Crystal	Space group	Theory	Nearest neighbours (Ru–Sb) [Å]	Nearest neighbours (Sb–Sb) [Å]	Nearest neighbours (U–Ru) [Å]
tetragonal Ru1 Sb2 U1	P4/nmm	DFT (r2SCAN)	2.66	3.11	3.14